We ran r2SCAN meta-GGA on RaPtAsO6 (P312) and found that its E above hull is 78 meV atom⁻¹, its cohesive energy E_c is 4.50 eV/atom, its density of states at the Fermi energy is 0.13 per eV per atom, its unenhanced Sommerfeld coefficient γ is 2.61 mJ/(mol K²), its theoretical density is 7.26 g/cm³ and its formation enthalpy with spin-orbit coupling is -1.507 eV/atom.

We ran r2SCAN meta-GGA on ZrNbV2Ge2 (P4mm) and found that its E above hull is 10 meV atom⁻¹, its cohesive energy E_c is 5.51 eV/atom, its density of states at the Fermi energy is 0.42 per eV per atom, its unenhanced Sommerfeld coefficient γ is 5.88 mJ/(mol K²) and its theoretical density is 7.39 g/cm³.

When La2Nb2O5S2 (I4/mmm) is calculated with r2SCAN meta-GGA, the E above hull is 93 meV atom⁻¹, the cohesive energy E_c is 6.59 eV/atom, the density of states at the Fermi energy is 0.19 per eV per atom, the unenhanced Sommerfeld coefficient γ is 5.0 mJ/(mol K²) and the theoretical density is 5.34 g/cm³.

We ran r2SCAN meta-GGA on ordered Mg0.5Zn0.5Ni (P4/mmm) and found that its E above hull is 44 meV atom⁻¹, its cohesive energy E_c is 3.30 eV/atom, its density of states at the Fermi energy is 0.27 per eV per atom, its unenhanced Sommerfeld coefficient γ is 1.28 mJ/(mol K²) and its theoretical density is 6.93 g/cm³.

When La6SnBi2Te3 (C2/m) is calculated with r2SCAN+rVV10, the E above hull is 9 meV atom⁻¹, the cohesive energy E_c is 5.00 eV/atom, the density of states at the Fermi energy is 0.38 per eV per atom, the unenhanced Sommerfeld coefficient γ is 10.8 mJ/(mol K²), the theoretical density is 6.92 g/cm³ and the formation enthalpy with spin-orbit coupling is -1.542 eV/atom.

We ran r2SCAN meta-GGA on Lu2Rh2O7 (Fd-3m) and found that its E above hull is 0.0 meV atom⁻¹, its cohesive energy E_c is 5.87 eV/atom, its density of states at the Fermi energy is 0.25 per eV per atom, its unenhanced Sommerfeld coefficient γ is 6.5 mJ/(mol K²) and its theoretical density is 8.83 g/cm³.

When Fe2IrAl3 (P4/mmm) is calculated with r2SCAN meta-GGA, the E above hull is 84 meV atom⁻¹, the cohesive energy E_c is 5.01 eV/atom, the density of states at the Fermi energy is 0.41 per eV per atom, the unenhanced Sommerfeld coefficient γ is 5.82 mJ/(mol K²), the theoretical density is 8.25 g/cm³ and the formation enthalpy with spin-orbit coupling is -0.460 eV/atom.

We ran r2SCAN meta-GGA on Mg3Pt7 (C2/m) and found that its E above hull is 17 meV atom⁻¹, its cohesive energy E_c is 5.15 eV/atom, its density of states at the Fermi energy is 0.61 per eV per atom, its unenhanced Sommerfeld coefficient γ is 14.3 mJ/(mol K²), its theoretical density is 15.62 g/cm³ and its formation enthalpy with spin-orbit coupling is -0.635 eV/atom.

We ran r2SCAN meta-GGA on FeRh5Pt2 (I4/mmm) and found that its E above hull is 53 meV atom⁻¹, its cohesive energy E_c is 5.49 eV/atom, its density of states at the Fermi energy is 1.07 per eV per atom, its unenhanced Sommerfeld coefficient γ is 20.24 mJ/(mol K²), its theoretical density is 14.24 g/cm³ and its formation enthalpy with spin-orbit coupling is -0.086 eV/atom.

We ran r2SCAN meta-GGA on SrPd2Zn3 (Cmcm) and found that its E above hull is 23 meV atom⁻¹, its cohesive energy E_c is 2.94 eV/atom, its density of states at the Fermi energy is 0.37 per eV per atom, its unenhanced Sommerfeld coefficient γ is 5.28 mJ/(mol K²) and its theoretical density is 7.23 g/cm³.

We ran r2SCAN meta-GGA on Co4Pd2Pt (Cmmm) and found that its E above hull is 102 meV atom⁻¹, its cohesive energy E_c is 4.66 eV/atom, its density of states at the Fermi energy is 0.77 per eV per atom, its unenhanced Sommerfeld coefficient γ is 12.74 mJ/(mol K²), its theoretical density is 11.78 g/cm³ and its formation enthalpy with spin-orbit coupling is 0.028 eV/atom.

We ran r2SCAN+rVV10 on PtCrSe4 (C2/m) and found that its E above hull is 37 meV atom⁻¹, its cohesive energy E_c is 3.98 eV/atom, its density of states at the Fermi energy is 0.39 per eV per atom, its unenhanced Sommerfeld coefficient γ is 5.46 mJ/(mol K²), its theoretical density is 7.57 g/cm³ and its formation enthalpy with spin-orbit coupling is -0.531 eV/atom.